BeMgAs<sub>4</sub> [No. 22]
functional: HSE06
total spin moment per formula unit: 0.00 μB

FeMoV<sub>6</sub> [No. 65]
functional: r²SCAN
magnetic moment per formula unit: 0.15 μB

CrHf<sub>4</sub>C<sub>2</sub>N<sub>3</sub> [No. 107]
functional: OFR2
remark: not the ground state; doubtful: the cell isn't fully relaxed
magnetic moment per formula unit: 0.00 μB

IrGeP [Pmn21]
functional: r²SCAN+rVV10
magnetic moment: 0.00 μB per formula unit